DFT results

| Compound | Space group | System | Functional | Remark | Result |
|---|---|---|---|---|---|
| rhombohedral Hf4Co3Rh | R-3m | - | DFT (r2SCAN) | - | total magnetic moment per atom 0.47 μB/atom |
| triclinic Rb16K7CrRh8Cl48 | P1 | - | HSEsol | - | average volume per atom 31.5 Å3/atom |
| hexagonal SrCuP | P63/mmc | - | DFT (r2SCAN) | - | electric field gradient Vzz at Sr -2.89 ×10²¹ V/m²; (Vxx − Vyy)/Vzz at the Sr site 0.00; Sr quadrupolar coupling constant CQ (absolute value) 21.3 MHz; frequency of the uppermost Sr NQR line 3.55 MHz; electric field gradient Vzz at Cu 12.5 ×10²¹ V/m²; (Vxx − Vyy)/Vzz at the Cu site 0.00 |
| NaAl(PO4)F | C2/c | - | DFT (r2SCAN) | - | shortest P–O bond length 1.54 angstrom; shortest Al–F bond length 1.81 angstrom; shortest Na–F bond length 2.16 angstrom |
| tetragonal Pr2O2Te (praseodymium oxytelluride) | I4/mmm | O(i) | r²SCAN with HSE06 band edges | further charges may be stable; 4f levels left out | E(2-/0) - E_VBM 1.33 eV; E_CBM - E(2-/0) 1.03 eV |
| monoclinic CuZn3O(PO4)2 | C2/m | - | DFT (r2SCAN) | - | ΔEf -1.92 eV per atom |
| Ag2SnSe3 | - | (010) film, about 13 Å thick ({110} on the underlying cubic axes), with S for the outermost Se | DFT-PBEsol | - | mean distance to the closest neighbouring atom 2.479 angstrom; thickness d from the bottommost to the topmost atom 10.22 angstrom; substituent–host nearest-neighbor distance in the film 2.386 angstrom |
| CrBiO3 | Pm-3m | - | DFT-PBEsol | not the ground state; without LO-TO splitting | highest-frequency Γ mode without LO–TO splitting 576 cm-1 |
| triclinic FeCo5 | P-1 | - | DFT (r2SCAN) | - | Fe-3d N(EF) per eV per Fe atom 0.42; Co-3d N(EF) per eV per Co atom 0.77 |
| tetragonal CaLaRh2 | P4/mmm | - | DFT (r2SCAN) | - | average volume per atom 21.1 Å3/atom |
| tetragonal SrOsIrSi2 | I-4m2 | - | DFT (r2SCAN) | - | density 9.68 g/cc; ΔE vs. competing phases 10 meV atom⁻¹; cohesive energy (E_coh) 6.02 eV per atom; total DOS at the Fermi energy 0.44 per eV per atom |
| trigonal BaInFeF6 | P3m1 | - | hybrid DFT (HSE06) | - | minimum optical phonon frequency ω_min at the Γ point (imaginary modes negative) -28.97 cm-1 |
| monoclinic CdGaSbO5 | C2/c | - | DFT (r2SCAN) | - | electric field gradient Vzz at Sb -4.07 ×10²¹ V/m²; (Vxx − Vyy)/Vzz at the Sb site 0.49; Sb quadrupolar coupling constant CQ (absolute value) 53.4 MHz; frequency of the uppermost Sb NQR line 15.4 MHz |
| orthorhombic SrIrSn2 | Cmcm | 193Ir Mössbauer parameters | DFT (r2SCAN) | - | isomer shift at Ir nuclei with respect to a metallic Ir absorber -0.18 mm/s |
| SmTe2 | P4/nmm | - | r²SCAN+rVV10 | - | perceptual lightness L* 59; redness (a*) 6; color parameter b* -13; C* (CIELAB color) 14 |
| CaGe2S4 | Pnma | - | r²SCAN shifted to the HSE06 gap | - | calculated absorption edge offset above Eg 0.36 eV; E_onset (direct absorption, α = 10/μm) 2.94 eV; direct absorption coefficient at 589 nm 0.00 per μm; ideal solar cell efficiency for a 0.5 μm thick absorber with direct absorption only 9.6 % |